First-principles data

- Au2GeTe3 (Cmc21): r²SCAN+rVV10 EFG Vzz (Ge) -5.23 ×10²¹ V/m², asymmetry parameter η of the Ge EFG tensor 0.93, magnitude of e²qQ/h at the Ge site 24.8 MHz, highest-frequency Ge NQR line 3.83 MHz
- SnP4O11 (P-1): r2SCAN average Bader volume of Sn 23.7 Å^3, average Bader volume of P 3.0 Å^3, average Bader volume of O 17.1 Å^3
- Sc2ZrFe9 (R-3m): r2SCAN Sc 3d partial density of states at the Fermi level per eV per Sc atom 0.34, Zr 4d partial density of states at the Fermi level per eV per Zr atom 0.38, Fe 3d partial density of states at the Fermi level per eV per Fe atom 0.45
- PrPt (Cmcm): r2SCAN ħω_p (intraband, unscreened) 5.26 eV, lowest bare plasma energy over all polarisations 4.22 eV, lowest plasmon energy 11.93 eV, solar-weighted absorptance of an optically thick sample 46 %, T_lum (film thickness 10 nm) 27 %, energy width ΔE of the hyperbolic window 0.00 eV
- Po (R-3m): r²SCAN+rVV10 plasma frequency ωp 11.00 eV, rms electron group velocity at EF 17.4 ×10⁵ m/s, ρ0 × λ 7.09 ×10⁻¹⁶ Ω m², ħω_p,min 10.93 eV, maximum plasma frequency 11.04 eV, electrical resistivity times electron mean free path (ρ·λ) for transport along the best axis 7.04 ×10⁻¹⁶ Ω m²
- ordered AlSb0.5As0.5 (I-42d), vanadium-on-Al substitution: r²SCAN+rVV10, against HSE06's band edges acceptor level above the VBM 1.36 eV, ionisation energy of the defect's deepest level with respect to the closer band edge 0.47 eV
- Mg14ZnFeO16 (P4/mmm): r²SCAN+U rms displacement of Mg along c at 298 K 0.064 Å, u_rms of Mg perpendicular to c at 298 K 0.064 Å, rms displacement of Zn along c at 298 K 0.064 Å, u_rms of Zn perpendicular to c at 298 K 0.068 Å, rms displacement of Fe along c at 298 K 0.064 Å, u_rms of Fe perpendicular to c at 298 K 0.060 Å
- CdS (R3m): r²SCAN+rVV10 mean Bader effective charge QB of Cd 0.93 e, mean Bader effective charge QB of S -0.93 e
- Ca2NiN2 (I4/mmm): r2SCAN net spin moment 0.0 Bohr magnetons per atom
- TaNiGa (F-43m), neutral V_Ni defect, periodic cell with 24 atoms: HSE06 calculated HOMO-LUMO gap 0.083 eV
- Fe2As3S (Pm): r2SCAN Fe 3d orbital occupancy per atom 6.9, occupied Fe 3d band center relative to the Fermi level -1.85 eV, As 4s orbital occupancy per atom 1.7, occupied As 4s band center relative to the Fermi level -11.05 eV, As 4p orbital occupancy per atom 3.4, occupied As 4p band center relative to the Fermi level -3.63 eV
- SrCa6 (R-3): r2SCAN cohesive energy Ec 2.02 eV atom⁻¹, crystal density 1.74 g/cm^3
- melt-quenched amorphous silicon boron strontium oxide (B/(Si+B+Sr) = 0.12, Sr/(Si+B+Sr) = 0.07): r²SCAN+rVV10 (remark: a learned potential made the glass) mass per unit volume 2.256 g/cm^3, Young's modulus (Y) 50.993 GPa, ⟨CN_cation⟩ 4.014, average nearest-neighbor bond length 1.706 Å, formation energy relative to the pure elements -2.928 eV atom⁻¹
- Ti3Mo2Pt (P4/mmm), at 2 GPa: HISS lowest Γ-point phonon frequency excluding acoustic modes (imaginary reported as negative) 44.71 1/cm
- Zr6C5O (C2/m): r2SCAN single-crystal elastic constant C46 10.6 GPa
- Hf3BN (R3m): MACE-MPA-0 (machine-learned potential) elastic tensor component C44 48.43 GPa, isotropic Poisson ratio (VRH) 0.299, longitudinal wave speed cL in a polycrystal 4.242 km s⁻¹, polycrystalline shear wave velocity 2.271 km s⁻¹, Debye temperature from elastic wave velocities 305.3 K